Calculated properties

At the r2SCAN+U level, gillespite-type CaCrSi4O10 (remark: the magnetic order is undecided) shows a magnetic moment of 0.00 μB/formula unit.

According to r²SCAN, K3HoS3 (C2/m) (remark: 4f moments left out) has a magnetic moment of 0.00 μB/formula unit.

At the GGA-PBEsol level, HfV2O6 (C2) (remark: another spin order may be lower) shows a magnetic moment of 2.00 μB/formula unit.

At the r2SCAN+U level, FeHPO4·H2O (P21) shows a magnetic moment of 0.00 μB/formula unit.

According to r2SCAN+rVV10, Cu2ZnIn2S5 (Cm) has a magnetic moment of 0.00 μB/formula unit.

At the r²SCAN level, GaSi2P (R3m) shows a magnetic moment of 0.00 μB/formula unit.

At the r²SCAN level, MnSnF4 (C2/c) shows a magnetic moment of 0.00 μB/formula unit.

At the r2SCAN+U+rVV10 level, RbFeCl4 (Pnma) shows a magnetic moment of 0.00 μB/formula unit.

At the r²SCAN level, VRuSi (P63/mmc) shows a magnetic moment of 0.00 μB/formula unit.

At the r²SCAN level, UNBr (P4/nmm) shows a magnetic moment of 2.00 μB/formula unit.

According to r²SCAN, BeCN2 (Cc) has a magnetic moment of 0.00 μB/formula unit.

At the HSE level, Mn2AlSi (P4/mmm) (remark: another spin order may be lower) shows a magnetic moment of 2.86 μB/formula unit.